First-principles data

Compound  Symmetry  Theory  Remark  Result
B1 CsH  -  DFT (r2SCAN)  -  volume of the conventional unit cell 259.6 Å³; number of atoms in the cell 8; volume per atom 32.45 Å³
Al$_{2}$Li$_{2}$SiS$_{6}$  C2  r2SCANh  -  volume of the conventional unit cell 446.6 Å³; number of atoms in the cell 22
BiSI  P3m1  rVV10  -  volume of the conventional unit cell 99.90 Å³; number of formula units Z 1; volume per atom 33.30 Å³
Sc4Li3AgSe8  I-4  DFT (PBEsol)  -  volume of the conventional unit cell (Z = 2) 658.0 Å³
Cd$_{4}$HgS$_{2}$Te$_{3}$  R3m  DFT (r2SCAN)  -  volume of the conventional unit cell (hexagonal axes) 934.3 Å³; number of atoms in the cell 30
AgMnTiSe4  Imma  DFT (PBEsol)  -  volume of the conventional unit cell (Z = 4) 600.0 Å³
Pd$_{2}$TeSe  P$\bar{6}$m2  DFT (PBEsol)  -  volume of the conventional unit cell (4 atoms) 77.88 Å³
La$_{6}$Ba$_{2}$Te$_{3}$S$_{5}$  Imm2  SevenNet-l3i5 (machine-learned potential)  -  volume of the conventional unit cell 982.4 Å³; number of formula units Z 2
Hg$_{4}$S$_{2}$SeTe  P$\bar{4}$m2  DFT (PBEsol)  -  volume of the conventional unit cell 227.0 Å³; number of formula units Z 1
InK$_{5}$B$_{6}$O$_{12}$  C2  DFT (r2SCAN)  -  volume of the conventional unit cell (Z = 2) 698.4 Å³
AlIn$_{2}$N$_{3}$  P$\bar{3}$m1  CHGNet 0.3.0 (machine-learned potential)  -  volume of the conventional unit cell 68.83 Å³; number of formula units Z 1
Fe$_{3}$CaF$_{9}$  P2$_{1}$/m  r2SCAN+U  -  volume of the conventional unit cell (Z = 2) 332.5 Å³
BaSr3Bi2O  Immm  MACE-MPA-0 (machine-learned potential)  -  volume of the conventional unit cell (Z = 2) 476.4 Å³
CrCoY$_{2}$O$_{6}$  P2$_{1}$/c  DFT (r2SCAN)  -  volume of the conventional unit cell (20 atoms) 211.8 Å³
ZrGeO4  I41/a  r2SCAN+rVV10  -  volume of the conventional unit cell (24 atoms) 249.8 Å³
Sn$_{2}$Ge$_{5}$Si  C2  SevenNet-l3i5+D3(BJ) (machine-learned potential)  -  volume of the conventional unit cell 398.2 Å³; number of formula units Z 2; volume per atom 24.89 Å³
Ni$_{4}$ScZrSi$_{4}$  Cmmm  DFT (PBEsol)  -  volume of the conventional unit cell (Z = 2) 269.5 Å³
LaRuIrAsP  C2221  HISS  -  volume of the conventional unit cell 364.8 Å³; number of formula units Z 4
SnTiTe$_{4}$  Cmc2$_{1}$  rev-vdW-DF2  -  volume of the conventional unit cell (24 atoms) 718.0 Å³
Cs$_{3}$OI  Pm$\bar{3}$m  PBEsol+D4  -  volume of the conventional unit cell 189.4 Å³; number of atoms in the cell 5
Ti2TaC3  P-3m1  DFT (r2SCAN)  -  volume of the conventional unit cell (6 atoms) 62.94 Å³; volume per atom 10.49 Å³
CsRb3Se2  P-4m2  r2SCAN+D3(BJ)-ATM  -  volume of the conventional unit cell 265.8 Å³; number of formula units Z 1
Sn$_{15}$ZrMg$_{16}$O$_{48}$  R3  r2SCANh  -  volume of the conventional unit cell (hexagonal axes, 240 atoms) 2688 Å³; volume per atom 11.20 Å³
RhBiSe  P213  DFT (PBEsol)  -  volume of the conventional unit cell 247.6 Å³; number of atoms in the cell 12
Al$_{2}$GaBN$_{4}$  P3m1  DFT (PBE)  -  volume of the conventional unit cell (Z = 1) 78.32 Å³
ZrCu2Sb  P63/mmc  HSE12  -  volume of the conventional unit cell 137.1 Å³; number of atoms in the cell 8; volume per atom 17.13 Å³
C4H10O  P1  HSE06+D3(BJ)  doubtful: the cell isn't fully relaxed  volume of the conventional unit cell 231.8 Å³; number of atoms in the cell 30
β-CdAg$_{2}$I$_{4}$  I$\bar{4}$2m  HSEsol  -  volume of the conventional unit cell 522.2 Å³; number of formula units Z 2
Ga$_{3}$Pd$_{4}$Cs  P4/mmm  r2SCAN+rVV10  -  volume of the conventional unit cell 172.3 Å³; number of formula units Z 1; volume per atom 21.54 Å³
Pd$_{6}$FeMg  Cmmm  DFT (r2SCAN)  -  volume of the conventional unit cell 474.1 Å³; number of atoms in the cell 32
Cu5HgSn2Te4Se4  P-42m  DFT (r2SCAN)  -  volume of the conventional unit cell (Z = 1) 418.9 Å³; volume per atom 26.18 Å³
delafossite GaAgO$_{2}$  R$\bar{3}$m  SevenNet-l3i5 (machine-learned potential)  -  volume of the conventional unit cell (hexagonal axes, Z = 3) 150.6 Å³; volume per atom 12.55 Å³